Calculated properties

Calculations on C<sub>12</sub>H<sub>23</sub>Al<sub>2</sub>NO (P-1) with r2SCAN+rVV10 yield a formation energy relative to the convex hull of 229 meV per atom, an atomization energy per atom of 4.33 eV atom⁻¹ and a ρ<sub>calc</sub> of 1.18 g cm⁻³.
Calculations on C<sub>15</sub>H<sub>19</sub>ClN<sub>2</sub>OS (P-1) with r2SCAN+rVV10 yield a distance between the nearest carbon and chlorine atoms of 1.74 angstrom.
With DFT (r2SCAN), we obtain for Na<sub>2</sub>HPO<sub>4</sub>·H<sub>2</sub>O (P-1) (at 300 K) a phonon thermal conductivity of 1.7 W/(m K), a k<sub>L</sub> (no isotope scattering) of 1.7 W/(m K), a lattice thermal conductivity κ<sub>L</sub> for 100 nm grains of 1.6 W/(m K), a lattice thermal diffusivity of 0.71 mm²/s and an isochoric heat capacity Cv of 2.46 MJ/(m³ K).
With DFT (r2SCAN), we obtain for CaAgCu<sub>2</sub>F<sub>8</sub> (calcium silver copper fluoride) (I-4) a formation energy relative to the convex hull of 106 meV per atom, an atomization energy per atom of 3.87 eV atom⁻¹ and a ρ<sub>calc</sub> of 4.65 g cm⁻³.
Calculations on La3BiSn4O14 (R-3m) with DFT (r2SCAN) (remark: has imaginary modes; without LO-TO splitting) yield a highest-frequency Γ mode without LO–TO splitting of 694 cm-1.
Calculations on Li2FeGeO4 (Pmn21) with r2SCAN+U yield an avg. spin mag. moment per Fe (own + induced) of 4 μ_B.
Calculations on La<sub>3</sub>YS<sub>6</sub> (lanthanum yttrium sulfide) (R-3) with r2SCAN+rVV10 yield a C15 of 3.3 GPa.
Calculations on SrBi<sub>2</sub>S<sub>6</sub> (strontium bismuth sulfide) (P-31m) (-1% uniaxial strain along [1-100]) with DFT (PBEsol) yield a calculated band gap of 0.00 eV.
With r2SCAN+U, we obtain for FeSnSbO<sub>6</sub> (P4<sub>2</sub>nm) a number of 3d electrons per iron atom in filled states of 5.6, a centroid of the occupied Fe 3d PDOS (E<sub>VBM</sub> = 0) of -5.74 eV, a number of 5s electrons per tin atom in filled states of 0.6, a centroid of the occupied Sn 5s PDOS (E<sub>VBM</sub> = 0) of -6.76 eV, a number of 5p electrons per tin atom in filled states of 0.9 and a centroid of the occupied Sn 5p PDOS (E<sub>VBM</sub> = 0) of -4.21 eV.
Calculations on Tl<sub>6</sub>TeO<sub>6</sub> (R-3) with r2SCAN with spin–orbit coupling yield a SOC-induced valence-band spin splitting of 0.00 meV, a valence-band spin-splitting constant of 0.00 eV Å, a spin-orbit-induced spin splitting in the conduction band of 0.00 meV and a conduction-band spin-splitting constant α of 0.00 eV Å.
Calculations on Ba2Pd4GaGe3 (P-4m2) with DFT (r2SCAN) yield a Ba 5d PDOS at E<sub>F</sub> (states/eV/Ba atom) of 0.64, a Pd 4d PDOS at E<sub>F</sub> (states/eV/Pd atom) of 0.33, a Ga 4s PDOS at E<sub>F</sub> (states/eV/Ga atom) of 0.056, a Ga 4p PDOS at E<sub>F</sub> (states/eV/Ga atom) of 0.86, a Ge 4s PDOS at E<sub>F</sub> (states/eV/Ge atom) of 0.052 and a Ge 4p PDOS at E<sub>F</sub> (states/eV/Ge atom) of 0.82.
Calculations on n-type conduction in ordered Ga<sub>0.2</sub>Al<sub>0.8</sub>Sb (Imm2) with r2SCAN with spin–orbit coupling yield a thermopower S with 1e+18 carriers/cm³ at 300 K of -452 μV/K, a thermopower S with 1e+19 carriers/cm³ at 300 K of -267 μV/K, a thermopower S with 1e+20 carriers/cm³ at 300 K of -123 μV/K and a thermopower S with 1e+21 carriers/cm³ at 300 K of -49 μV/K.
With r2SCAN shifted to the HSE06 gap, we obtain for KNdPdO3 (C2/m) (remark: 4f levels left out) a calculated absorption threshold measured from the band-gap energy of 0.62 eV, a direct optical absorption onset E<sub>onset</sub> at 10 μm⁻¹ of 3.48 eV, a direct optical absorption coefficient α at λ = 589 nm of 0.00 per μm and an ideal PCE at 0.5 μm absorber thickness (direct transitions only) of 3.7 %.
With PET-MAD-S 1.6 (machine-learned potential), we obtain for Mg<sub>2</sub>Fe<sub>2</sub>Ge<sub>2</sub>N (C2/m) an average volume per atom of 14.1 Å^3/atom.
Calculations on the V-Cr-Co compound V<sub>8</sub>Cr<sub>2</sub>Co (C2/m) with DFT (r2SCAN) yield a V 3d PDOS at E<sub>F</sub> (states/eV/V atom) of 0.80, a Cr 3d PDOS at E<sub>F</sub> (states/eV/Cr atom) of 0.52 and a Co 3d PDOS at E<sub>F</sub> (states/eV/Co atom) of 0.36.
With DFT (r2SCAN), we obtain for SrCa3Mg8 (R3m) a bulk elastic modulus of 30 GPa.